r2SCAN run on ordered Ga₀.₇₅Al₀.₂₅P (P4̄3m), (100) facet finished: r²SCAN adsorption energy of NH₃ = -0.91 eV